Calculated properties

Calculations on Y$_2$ScAlO$_6$ [R$\bar{3}$] with LDA yield a volume of 10.9 Å^3/atom.

Calculations on Sn$_2$GeBr$_6$ [P$\bar{3}$m1] with r²SCAN+rVV10 yield an energy separation between the two highest valence bands of 0.05 eV.

Calculations on CsSc$_2$Br$_6$ [C2/m] with r²SCAN+rVV10 yield a Sc quadrupolar coupling constant C$_Q$ (absolute value) of 11.4 MHz and a highest-frequency Sc NQR line of 2.42 MHz.

With r²SCAN, we obtain for BaV$_2$PdO$_8$ [P$\bar{3}$] a cell length a of 5.148 Å, a c-axis length of 7.415 Å, a density of 4.622 g cm⁻³ and a nearest-neighbor distance averaged over all atoms of 1.826 Å.

Calculations on Na$_4$NiRhO$_6$ [C2] with r²SCAN+U yield an E$_{VBM}$ − E$_{VBM}$(opposite spin) of 0.22 eV and a conduction band edge splitting ΔE$_c$ between spin channels of 2.11 eV.

Calculations on MgZn7S4Se4 [P3m1] with PET-OMat-S (machine-learned potential) yield a formation energy from the elements of -0.83 eV/atom.

With evGW0@PBEsol, we obtain for Sn3Si2GeN8 [Cm] (at 2.5 GPa) a calculated minimum direct band gap of 2.218 eV.

Calculations on PbH$_3$F [Pnma] with HSE06+BSE yield a binding energy of the lowest zero-momentum exciton of 1.163 eV and a n at 589 nm including e–h interaction of 1.880.

With LAK, we obtain for Ti4Mn3Fe [P4/mmm] (remark: doubtful: it includes the strain energy of another functional's geometry) a formation energy from the elements of 0.19 eV/atom.

Calculations on Zr$_6$CoAu$_2$ [P$\bar{6}$2m] with r²SCAN yield a modulus of rigidity of 27 GPa and a Young's modulus of 75 GPa.

With G0W0+BSE, we obtain for LiIrSi$_2$O$_6$ [R3] a photon energy of the first optically allowed exciton resonance of 5.061 eV and a n at 589 nm including e–h interaction of 2.009.

Calculations on the MoS$_2$/WSi$_2$N$_4$ vdW heterojunction with r²SCAN+rVV10 yield an interlayer binding energy of 19.4 meV/Å^2, a d$_{int}$ of 3.25 Å and an interface dipole Δ of 0.161 eV.

With LDA, we obtain for BaCo$_2$O$_3$ [P2/m] a net magnetic moment μ of 0.54 Bohr magnetons per atom.

With r²SCAN, from the optical spectrum, we obtain for Zr$_2$NTe$_2$ [P$\bar{3}$m1] a free-carrier plasma energy of 3.41 eV.

Calculations on holes in Ca3ZnO4 [Pmn21] with HSE06 with spin–orbit coupling yield a maximum PF/τ at 300 K of 30 ×10¹⁰ W/(m K² s), a maximum PF/τ at 600 K of 41 ×10¹⁰ W/(m K² s) and a maximum PF/τ at 900 K of 46 ×10¹⁰ W/(m K² s).

Calculations on La$_2$CoAu [Amm2] with r²SCAN yield a L* value of 80, an a* coordinate in CIELAB color space of 1, a CIE 1976 b* coordinate of 4 and a chroma C* of 4.